AlBiO4 in Cmmm by r2SCAN -> energy above hull 104 meV/atom, cohesive energy 4.71 eV/atom, density 7.44 g/cm³, formation energy with spin-orbit coupling -1.760 eV/atom
Tl3UNp2S6 in C2/m by r2SCAN+rVV10 -> energy above hull 41 meV/atom, cohesive energy 4.88 eV/atom, density 7.75 g/cm³
BiNaFr2 in P63/mmc by r2SCAN+rVV10 -> energy above hull 1 meV/atom, density 5.74 g/cm³, formation energy with spin-orbit coupling -0.484 eV/atom
Ba8P3N in C222 by r2SCAN+rVV10 -> energy above hull 65 meV/atom, cohesive energy 3.66 eV/atom, density 3.85 g/cm³
ThSe4Br6 in P-1 by r2SCAN+rVV10 -> energy above hull 18 meV/atom, cohesive energy 3.28 eV/atom, density 4.72 g/cm³, formation energy with spin-orbit coupling -0.915 eV/atom
Er2EuS4 in Pnma by r2SCAN (remark: 4f levels left out) -> energy above hull 0.0 meV/atom, density 6.20 g/cm³, net moment without the 4f moments of Er 0.00 μB per formula unit [measured: density = 6.1 g/cm³ (CaFe2O4 type, directly measured density)]
RbMnCl3·2H2O in P-1 by r2SCAN+U -> energy above hull 0.0 meV/atom, density 2.63 g/cm³ [measured: density = 2.61 g/cm³ (β, calculated from unit cell, X-ray density)]
SnIn2TlBr5 in Cmc21 by r2SCAN+rVV10 -> energy above hull 98 meV/atom, cohesive energy 2.80 eV/atom, density 4.85 g/cm³, formation energy with spin-orbit coupling -0.714 eV/atom
Rb2SiSe4 in C2/m by r2SCAN+rVV10 -> energy above hull 0.0 meV/atom, cohesive energy 3.47 eV/atom, density 3.82 g/cm³
Na2VO(P2O7) in P21/c by r2SCAN+U -> energy above hull 9 meV/atom, density 2.99 g/cm³
BiAc3K4O8 in R-3m by r2SCAN -> energy above hull 53 meV/atom, cohesive energy 4.87 eV/atom, density 6.28 g/cm³, formation energy with spin-orbit coupling -2.402 eV/atom
NaAlSbH in R-3m by r2SCAN -> energy above hull 0.0 meV/atom, cohesive energy 2.77 eV/atom, density 3.23 g/cm³, formation energy with spin-orbit coupling -0.380 eV/atom
W2UK2O10 in Pnma by r2SCAN -> energy above hull 0.0 meV/atom, cohesive energy 6.08 eV/atom, density 6.08 g/cm³, formation energy with spin-orbit coupling -2.649 eV/atom
U2YNa3Se6 in C2/m by r2SCAN+rVV10 -> energy above hull 6 meV/atom, cohesive energy 4.70 eV/atom, density 5.86 g/cm³, formation energy with spin-orbit coupling -1.680 eV/atom
PuMnMg2O6 in R3 by r2SCAN+U -> energy above hull 159 meV/atom, density 6.59 g/cm³, formation energy with spin-orbit coupling -2.784 eV/atom
Ca3C3Se in P3m1 by r2SCAN -> energy above hull 133 meV/atom, cohesive energy 5.25 eV/atom, density 2.69 g/cm³
ZnHg2S3 in P3m1 by r2SCAN -> energy above hull 55 meV/atom, cohesive energy 2.31 eV/atom, density 6.56 g/cm³, formation energy with spin-orbit coupling -0.444 eV/atom
ErI2Br in C2/m by r2SCAN+rVV10 (remark: 4f levels left out) -> energy above hull 9 meV/atom, density 5.26 g/cm³, formation energy with spin-orbit coupling -1.750 eV/atom
BaPdO3 in R-3m by r2SCAN -> energy above hull 57 meV/atom, cohesive energy 4.54 eV/atom, density 6.71 g/cm³
C12H8CuN2O4 in Cc by r2SCAN+rVV10 -> energy above hull 248 meV/atom, cohesive energy 5.31 eV/atom, density 1.56 g/cm³
C4H6ClN3O5 in Pca21 by r2SCAN+rVV10 -> energy above hull 527 meV/atom, cohesive energy 4.26 eV/atom, density 1.91 g/cm³
CdPtUO6 in P-31c by r2SCAN -> energy above hull 52 meV/atom, cohesive energy 5.18 eV/atom, density 8.83 g/cm³, formation energy with spin-orbit coupling -1.965 eV/atom
SrCsPS4 in P21/m by r2SCAN+rVV10 -> energy above hull 0.0 meV/atom, cohesive energy 4.07 eV/atom, density 3.25 g/cm³
C3H10BF4N in P21/m by r2SCAN+rVV10 -> energy above hull 76 meV/atom, cohesive energy 4.25 eV/atom, density 1.56 g/cm³
C24H30S2Se4 in P-1 by r2SCAN+rVV10 -> energy above hull 127 meV/atom, cohesive energy 4.57 eV/atom, density 1.96 g/cm³
TaCoTe2 in P3m1 by r2SCAN+rVV10 -> energy above hull 0.0 meV/atom, cohesive energy 4.97 eV/atom, density 8.69 g/cm³, formation energy with spin-orbit coupling -0.379 eV/atom
InLiRbF5 in C2/c by r2SCAN -> energy above hull 25 meV/atom, cohesive energy 4.12 eV/atom, density 3.82 g/cm³
CaCsPO4 in P21/m by r2SCAN -> energy above hull 0.0 meV/atom, cohesive energy 5.35 eV/atom, density 3.70 g/cm³
CaZn2MnF8 in I-4 by r2SCAN+U -> energy above hull 27 meV/atom, density 4.34 g/cm³
Tl2Fe2Cl7 in Cm by r2SCAN+U+rVV10 -> energy above hull 86 meV/atom, density 3.88 g/cm³, formation energy with spin-orbit coupling -1.046 eV/atom
α-TeO2 in P41212 by r2SCAN -> energy above hull 0.0 meV/atom, cohesive energy 3.71 eV/atom, density 5.86 g/cm³, formation energy with spin-orbit coupling -1.037 eV/atom [measured: cohesive energy = 3.57 eV per atom (heats of formation), density = 6 g/cm³ (paratellurite, 293 K), formation enthalpy = -77.69 kcal/mol (298 K)]
Cs3AsCl6 in P21/c by r2SCAN+rVV10 -> energy above hull 64 meV/atom, cohesive energy 3.09 eV/atom, density 3.25 g/cm³